Rb3Mg2H7 (space group I4/mmm) by r2SCAN meta-GGA => mean reaction energy for full H2 release 1.14 eV per molecule, total releasable H2 content by weight 2.26 %